Simulation summary

monoclinic Ca2LaTaO6 (C2/m, no. 12); SevenNet-0 (machine-learned potential); shear modulus (Hill average) 48.13 GPa; Young's modulus (Hill average) 127.8 GPa; Poisson's ratio (Hill average) 0.328; longitudinal speed of sound in a polycrystal 5.763 km/s; transverse speed of sound in a polycrystal 2.918 km/s; elastic Debye temperature 398.7 K
rhombohedral Zr3Si3N8 (R-3m, no. 166); PET-OMat-S (machine-learned potential); shear modulus (Hill average) 60.20 GPa; Young's modulus (Hill average) 164.8 GPa; highest zone-centre vibration of the computed cell 856.1 cm⁻¹; energy of mixing from Si3N4 and Zr3N4 in the Fd-3m structure 303.3 meV/atom; Poisson's ratio (Hill average) 0.369; longitudinal speed of sound in a polycrystal 7.604 km/s